First-principles data

r2SCAN with independent particles and HSE06's gap, where absorption reaches 1 per μm predicts that Hg2Mo2O7 (#2) has a photon energy at which the absorption coefficient reaches 1 μm⁻¹ of 3.25 eV.